Simulation summary

r²SCAN gives Zn3Au2Ti [C2/m] a main component Vzz of the EFG tensor at Ti of -1.30 ×10²¹ V/m², an EFG asymmetry parameter η at the Ti site of 0.96, an unsigned quadrupole coupling constant (QCC) of Ti of 7.79 MHz and a highest zero-field quadrupole resonance frequency of the Ti nuclei of 1.50 MHz.